First-principles data

Formula	Symmetry	Method	Shear modulus [GPa]	Young modulus [GPa]	Poisson's coefficient ν	Crystal density [g/cm³]	Bulk modulus −V(∂P/∂V) [GPa]	Universal anisotropy index A^U	experiment
monoclinic PbO2	P2_1/m	r2SCAN+rVV10	14.6	37.1	0.27	7.85	18.2	5.1	PbO2 (P42/mnm): density = 9.4 g/cm³ (298 K), bulk modulus = 170 GPa